Simulation summary

r2SCAN meta-GGA predicts that BaZnAl (space group P-6m2) has a d<sub>NN</sub>(Zn–Al) of 2.57 Å and a d<sub>NN</sub>(Ba–Zn) of 3.67 Å.

r2SCAN meta-GGA gives Hf4 N2 S1 Zn1 (space group P-6m2) a d<sub>NN</sub>(Hf–N) of 2.23 Å, a d<sub>NN</sub>(Hf–S) of 2.61 Å and a d<sub>NN</sub>(Zn–Hf) of 2.88 Å.

r2SCAN+rVV10 gives C<sub>17</sub>H<sub>14</sub>ClNO (space group P2<sub>1</sub>) a d<sub>NN</sub>(H–N) of 1.02 Å, a d<sub>NN</sub>(C–H) of 1.08 Å, a nearest-neighbour C–C distance of 1.21 Å, a d<sub>NN</sub>(C–O) of 1.24 Å and a d<sub>NN</sub>(C–Cl) of 1.73 Å.

r2SCAN meta-GGA predicts that Cu1 Ir2 Ni1 (space group P4mm) has a d<sub>NN</sub>(Ni–Cu) of 2.48 Å, a d<sub>NN</sub>(Ni–Ir) of 2.57 Å and a d<sub>NN</sub>(Ir–Cu) of 2.64 Å.

r2SCAN+rVV10 gives RaAu2F12 (space group P-4m2) a d<sub>NN</sub>(Au–F) of 1.89 Å and a d<sub>NN</sub>(Ra–F) of 2.86 Å.

r2SCAN meta-GGA gives La1 O8 Rh4 (space group R-3m) a d<sub>NN</sub>(Rh–O) of 2.00 Å and a d<sub>NN</sub>(La–O) of 2.46 Å.

r2SCAN meta-GGA gives Ba3 In1 Pt3 (space group C2/m) a nearest-neighbour Pt–Pt distance of 2.75 Å, a d<sub>NN</sub>(Pt–In) of 2.77 Å and a d<sub>NN</sub>(Ba–Pt) of 3.21 Å.

r2SCAN meta-GGA gives Hf2 N6 Sc3 Zr1 (space group C2/m) a d<sub>NN</sub>(Hf–N) of 2.24 Å, a d<sub>NN</sub>(Sc–N) of 2.25 Å and a d<sub>NN</sub>(Zr–N) of 2.27 Å.

r2SCAN+rVV10 gives Cs5OCl2F (space group Cmc21) a d<sub>NN</sub>(Cs–F) of 2.68 Å, a d<sub>NN</sub>(Cs–O) of 2.77 Å and a d<sub>NN</sub>(Cs–Cl) of 3.36 Å.

r2SCAN meta-GGA predicts that Mo5 Nb6 Ti1 (space group Cmmm) has a d<sub>NN</sub>(Nb–Mo) of 2.76 Å and a d<sub>NN</sub>(Ti–Nb) of 2.81 Å.

r2SCAN+rVV10 predicts that K1 Se4 Si1 Y1 (space group P2<sub>1</sub>) has a d<sub>NN</sub>(Si–Se) of 2.24 Å, a d<sub>NN</sub>(Y–Se) of 2.90 Å and a d<sub>NN</sub>(K–Se) of 3.28 Å.

r2SCAN meta-GGA gives Cl1 K6 O5 P1 (space group F-43m) a d<sub>NN</sub>(P–O) of 1.55 Å, a d<sub>NN</sub>(K–O) of 2.51 Å and a d<sub>NN</sub>(K–Cl) of 3.71 Å.

r2SCAN meta-GGA gives O9 Ra3 Y4 (space group R32) a d<sub>NN</sub>(Y–O) of 2.21 Å and a d<sub>NN</sub>(Ra–O) of 2.83 Å.

r2SCAN+rVV10 predicts that Br6 In2 Sn1 (space group R3) has a d<sub>NN</sub>(In–Br) of 2.62 Å and a d<sub>NN</sub>(Sn–Br) of 2.84 Å.

r2SCAN meta-GGA predicts that NiRhPdSn (space group I-4m2) has a d<sub>NN</sub>(Ni–Pd) of 2.70 Å, a d<sub>NN</sub>(Ni–Rh) of 2.70 Å and a d<sub>NN</sub>(Rh–Sn) of 2.70 Å.

r2SCAN+rVV10 gives TlYTe2 (space group R-3m) a d<sub>NN</sub>(Y–Te) of 3.09 Å and a d<sub>NN</sub>(Tl–Te) of 3.43 Å.

r2SCAN meta-GGA gives Ag2 O3 Si1 (space group P2<sub>1</sub>2<sub>1</sub>2<sub>1</sub>) a d<sub>NN</sub>(Si–O) of 1.60 Å and a d<sub>NN</sub>(Ag–O) of 2.15 Å.

r2SCAN+U gives Bi1 Mn1 O4 (space group I4<sub>1</sub>md) a d<sub>NN</sub>(Mn–O) of 1.94 Å and a d<sub>NN</sub>(Bi–O) of 2.10 Å.

r2SCAN meta-GGA gives Cu2 In5 Mg4 (space group P2/m) a nearest-neighbour Cu–Cu distance of 2.54 Å, a d<sub>NN</sub>(Mg–Cu) of 2.70 Å, a d<sub>NN</sub>(Cu–In) of 2.75 Å and a nearest-neighbour In–In distance of 3.03 Å.

r2SCAN+rVV10 predicts that Ag2Bi2Al2S3Cl8 (space group P-62c) has a d<sub>NN</sub>(Al–Cl) of 2.11 Å, a d<sub>NN</sub>(Ag–S) of 2.47 Å and a d<sub>NN</sub>(Bi–S) of 2.63 Å.

r2SCAN+rVV10 gives Ag1 Au1 Se4 Sn2 (space group Fmm2) a d<sub>NN</sub>(Au–Se) of 2.52 Å, a d<sub>NN</sub>(Ag–Se) of 2.62 Å and a d<sub>NN</sub>(Sn–Se) of 2.65 Å.

r2SCAN+rVV10 gives Cs1 Hg1 Po1 (space group Immm) a nearest-neighbour Hg–Hg distance of 2.76 Å, a d<sub>NN</sub>(Hg–Po) of 2.95 Å and a d<sub>NN</sub>(Cs–Hg) of 3.87 Å.

r2SCAN meta-GGA gives Nb2 Ta1 W1 (space group Fm-3m) a d<sub>NN</sub>(Nb–W) of 2.83 Å and a d<sub>NN</sub>(Ta–Nb) of 2.83 Å.

r2SCAN meta-GGA gives Dy1 Mg1 Sn1 (space group I4/mmm) a d<sub>NN</sub>(Mg–Sn) of 3.08 Å and a d<sub>NN</sub>(Dy–Sn) of 3.13 Å.

r2SCAN meta-GGA gives N2 O3 Zr3 (space group Cmcm) a d<sub>NN</sub>(Zr–O) of 2.08 Å and a d<sub>NN</sub>(Zr–N) of 2.13 Å.

r2SCAN meta-GGA predicts that La1 O12 Sc4 Y3 (space group Pm) has a d<sub>NN</sub>(Sc–O) of 2.07 Å, a d<sub>NN</sub>(Y–O) of 2.22 Å and a d<sub>NN</sub>(La–O) of 2.35 Å.

r2SCAN+U gives Ag1 F6 Pu1 (space group P-31c) a d<sub>NN</sub>(Pu–F) of 2.08 Å and a d<sub>NN</sub>(Ag–F) of 2.35 Å.

r2SCAN meta-GGA predicts that Ga1 Ni9 Y2 (space group Cmmm) has a nearest-neighbour Ni–Ni distance of 2.41 Å, a d<sub>NN</sub>(Ni–Ga) of 2.43 Å and a d<sub>NN</sub>(Y–Ni) of 2.78 Å.

r2SCAN meta-GGA gives K2 Nb1 O6 Pa1 (space group P4mm) a d<sub>NN</sub>(Nb–O) of 1.81 Å, a d<sub>NN</sub>(Pa–O) of 2.16 Å and a d<sub>NN</sub>(K–O) of 2.90 Å.

r2SCAN meta-GGA predicts that Fe2 Mn1 Ti1 (space group P4/mmm) has a d<sub>NN</sub>(Mn–Fe) of 2.59 Å and a d<sub>NN</sub>(Ti–Fe) of 2.59 Å.

r2SCAN+rVV10 gives Ag2 Br6 Ge1 Sn1 (space group R3) a d<sub>NN</sub>(Ge–Br) of 2.60 Å, a d<sub>NN</sub>(Ag–Br) of 2.73 Å and a d<sub>NN</sub>(Sn–Br) of 2.81 Å.

r2SCAN+rVV10 gives Pu1 Te2 Tl1 (space group R-3m) a d<sub>NN</sub>(Pu–Te) of 3.15 Å and a d<sub>NN</sub>(Tl–Te) of 3.45 Å.